{"compound": "Co2AgCu", "space_group": "P2/m, monoclinic", "method": "EAM (force field)", "unit cell volume (4 atoms) [Å³]": 52.29, "volume per atom [Å³]": 13.07}
{"compound": "Pb2ScNbO6", "space_group": "R-3", "method": "HSE06", "volume of the unit cell (hexagonal axes) [Å³]": 398.2, "number of formula units Z": 3, "volume per atom [Å³]": 13.27}
{"compound": "La2GaAl2Ge", "space_group": "Amm2, orthorhombic", "method": "PBEsol", "cell volume [Å³]": 279.3, "number of atoms in the cell": 12, "volume per atom [Å³]": 23.28}
{"compound": "Pt8AgAu", "space_group": "P2/m", "method": "r²SCAN", "cell volume V [Å³]": 156.3, "number of atoms in the cell": 10}
{"compound": "SnGeO4", "space_group": "Immm, orthorhombic", "method": "rigid-ion Morse (force field)", "unit-cell volume [Å³]": 511.7, "number of formula units Z": 8}
{"compound": "La3Sn5", "space_group": "Cmcm", "method": "r²SCAN", "volume of the unit cell (Z = 4) [Å³]": 940.5}
{"compound": "LiVMoO6", "space_group": "Ama2, orthorhombic", "method": "PBE", "cell volume [Å³]": 1107, "number of formula units Z": 4}
{"compound": "Li4ZnTeO6", "space_group": "C2, monoclinic", "method": "HSE06", "volume of the unit cell (Z = 2) [Å³]": 223.7}
{"compound": "MgNb2O6", "space_group": "P-3, trigonal", "method": "r²SCAN", "unit-cell volume [Å³]": 104.9, "number of atoms in the cell": 9}
{"compound": "PtPdAl2", "space_group": "Fm-3m", "method": "r2SCAN-L", "volume of the conventional unit cell [Å³]": 230.9, "number of formula units Z": 4}
{"compound": "Hf2ZrGe2", "space_group": "P4/mbm", "method": "BEEF-vdW", "unit-cell volume (Z = 2) [Å³]": 191.9, "volume per atom [Å³]": 19.19}
{"compound": "RbLuTe2", "space_group": "P63/mmc, hexagonal", "method": "BEEF-vdW", "volume of the unit cell (8 atoms) [Å³]": 302.1, "volume per atom [Å³]": 37.76}
{"compound": "Zr3CoZn2", "space_group": "P4/mmm", "method": "HSE06", "remark": "not the ground state; doubtful", "unit cell volume (6 atoms) [Å³]": 105.0}
{"compound": "β-Si3N4", "space_group": "P63/m", "method": "GFN1-xTB (tight binding)", "unit cell volume [Å³]": 158.6, "number of atoms in the cell": 14}
{"compound": "Sc4Pd5In", "space_group": "P4/mmm, tetragonal", "method": "r2SCAN+SOC", "unit cell volume [Å³]": 178.0, "number of formula units Z": 1}
{"compound": "YAl3N4", "space_group": "Pm-3m, cubic", "method": "PBE", "conventional cell volume (Z = 1) [Å³]": 84.29, "volume per atom [Å³]": 10.54}
{"compound": "ScPdNiIn", "space_group": "F-43m, cubic", "method": "PBEsol", "cell volume V [Å³]": 256.0, "number of atoms in the cell": 16, "volume per atom [Å³]": 16.00}
{"compound": "CaCoNiSi2", "space_group": "I-4m2, tetragonal", "method": "r²SCAN", "unit cell volume (Z = 2) [Å³]": 150.6}
{"compound": "Ni3Cu3Sb2", "space_group": "Pmm2", "method": "PBEsol", "unit-cell volume (8 atoms) [Å³]": 105.6}
{"compound": "Li3FeN2", "space_group": "Cm, monoclinic", "method": "r²SCAN", "cell volume V (Z = 6) [Å³]": 326.9, "volume per atom [Å³]": 9.080}
{"compound": "PdPb2", "space_group": "I4/mcm, tetragonal", "method": "r²SCAN", "cell volume [Å³]": 284.4, "number of atoms in the cell": 12, "volume per atom [Å³]": 23.70}
{"compound": "ordered K0.5Li0.5AgI2", "space_group": "I222, orthorhombic", "method": "PBEsol", "cell volume (16 atoms) [Å³]": 541.1}
{"compound": "HgIBr", "space_group": "Cm, monoclinic", "method": "r2SCAN+rVV10", "unit cell volume [Å³]": 214.6, "number of formula units Z": 2, "volume per atom [Å³]": 35.76}
{"compound": "Ca2LaSe3", "space_group": "Immm, orthorhombic", "method": "r2SCAN+rVV10", "unit cell volume [Å³]": 318.5, "number of formula units Z": 2}